Simulation summary

β′-NbRu(101) on top of trigonal Te(101̄0); r2SCAN+rVV10; minimum interfacial distance 2.69 angstrom; potential step due to the interface dipole -0.198 eV
orthorhombic PtSi(100) on top of 4H SiC(0001)A; r2SCAN+rVV10; minimum interfacial distance 1.86 angstrom; potential step due to the interface dipole 1.26 eV
Td-WTe₂(001) on top of hexagonal NiSb(0001); r2SCAN+rVV10; minimum interfacial distance 2.47 angstrom; contact potential Vc -0.05 eV
trigonal SiO₂(011̄1) on top of cubic CdS(110); r2SCAN+rVV10; minimum interfacial distance 2.03 angstrom
Pnnm CrB4(001) on I4122 CdAs2(110); r2SCAN+rVV10; minimum interfacial distance 2.16 angstrom; potential step due to the interface dipole 0.76 eV
Fm-3m YP(100) on Cmcm BaPdS2(010); r2SCAN+rVV10; minimum interfacial distance 2.92 angstrom; potential step due to the interface dipole 0.923 eV
TiSi₂(001) [Cmcm] on top of tetragonal CdSiAs₂(110); r2SCAN+rVV10; minimum interfacial distance 2.30 angstrom; potential step due to the interface dipole 0.0771 eV
cubic TiN(100) on top of tetragonal LiOH(001); r2SCAN+rVV10; minimum interfacial distance 1.81 angstrom; potential step due to the interface dipole 1.35 eV
orthorhombic SrSn(010) on top of cubic Cu₃TaSe₄(110); r2SCAN+rVV10; minimum interfacial distance 2.49 angstrom; potential step due to the interface dipole -1.24 eV
cubic LaH₂(110) on top of tetragonal ZnGeAs₂(110); r2SCAN+rVV10; minimum interfacial distance 2.67 angstrom; potential step due to the interface dipole -2.70 eV
tetragonal Ta₂Ni(101) on top of orthorhombic PbZrO₃(100); r2SCAN+rVV10; minimum interfacial distance 1.93 angstrom; potential step due to the interface dipole 0.985 eV
cubic VN(100) on top of SiC(100) [F4̄3m]; r2SCAN+rVV10; minimum interfacial distance 1.43 angstrom
orthorhombic NiGe(101) on top of M'-GdTaO₄(010); r2SCAN+rVV10; minimum interfacial distance 1.98 angstrom; potential step due to the interface dipole 0.773 eV
cubic NbC(100) on top of zinc-blende AlSb(100); r2SCAN+rVV10; minimum interfacial distance 2.02 angstrom; potential step due to the interface dipole -1.18 eV
F-43m GaSb(100) on Fm-3m HgF2(100); r2SCAN+rVV10; minimum interfacial distance 1.80 angstrom
trigonal Si₃N₄(101̄0) on top of cubic C(110); r2SCAN+rVV10; minimum interfacial distance 1.43 angstrom
fcc Ag(100) on top of cubic KMgF₃(100); r2SCAN+rVV10; minimum interfacial distance 2.69 angstrom; potential step due to the interface dipole 0.788 eV
α2-Ti₃Al(0001) on top of trigonal CaZn₂As₂(0001); r2SCAN+rVV10; minimum interfacial distance 2.53 angstrom; potential step due to the interface dipole 0.393 eV
C49 ZrSi₂(010) on top of cubic BaS(100); r2SCAN+rVV10; minimum interfacial distance 2.69 angstrom
cubic LaZn(100) on top of orthorhombic Ta₃N₅(110); r2SCAN+rVV10; minimum interfacial distance 2.40 angstrom; potential step due to the interface dipole -1.31 eV
fcc Pd(100) on top of tetragonal Cu₂ZnGeS₄(001); r2SCAN+rVV10; minimum interfacial distance 2.36 angstrom; potential step due to the interface dipole 0.78 eV
tetragonal Mo₂B(001) on top of cubic Ge(100); r2SCAN+rVV10; minimum interfacial distance 2.64 angstrom; potential step due to the interface dipole 0.363 eV
δ-NbN(100) on top of tetragonal AgAlSe₂(101); r2SCAN+rVV10; minimum interfacial distance 1.86 angstrom; potential step due to the interface dipole -1.42 eV
Fm-3m Cu(110) on Pnna SnWO4(010); r2SCAN+rVV10; minimum interfacial distance 2.42 angstrom; potential step due to the interface dipole 0.532 eV
Pm-3m ScRh3(110) on Fdd2 Sr3P4(010); r2SCAN+rVV10; minimum interfacial distance 2.19 angstrom; potential step due to the interface dipole 1.65 eV
tetragonal InGaP₂(001) [zincblende (100)] on top of orthorhombic InGaN₂(100) [wurtzite (11-20)]; r2SCAN+rVV10; minimum interfacial distance 1.90 angstrom
fcc Au(110) on top of orthorhombic SrV₂O₆(001); r2SCAN+rVV10; minimum interfacial distance 2.27 angstrom; potential step due to the interface dipole 0.450 eV
tetragonal NbAs(001) on top of rhombohedral Ti₂O₃(112̄0); r2SCAN+rVV10; minimum interfacial distance 2.13 angstrom
cubic Fe(110) on top of orthorhombic SrSnO₃(001), fit 2; r2SCAN+rVV10; minimum interfacial distance 1.90 angstrom; potential step due to the interface dipole 1.15 eV
rhombohedral Ni₃S₂(101̄1) on top of cubic YN(100); r2SCAN+rVV10; minimum interfacial distance 1.89 angstrom; potential step due to the interface dipole 1.48 eV
rhombohedral Ni₃Se₂(101̄1) on top of tetragonal FeGa₃(001); r2SCAN+rVV10; minimum interfacial distance 2.30 angstrom; potential step due to the interface dipole 0.59 eV
rhombohedral Bi₃Se₄(0001) on top of hexagonal WSe₂(0001); r2SCAN+rVV10; minimum interfacial distance 3.56 angstrom; potential step due to the interface dipole 0.04 eV